Computed values

At the r2SCAN+rVV10 level, Hf6HgBiPb in P-6 shows a volume of the conventional unit cell (Z = 1) of 200.0 Å³.